Calculated properties

According to PET-OMat-S (machine-learned potential), PdAgF<sub>4</sub> (C2/m) has a conventional cell volume of 184.0 Å³ and a number of formula units Z of 2.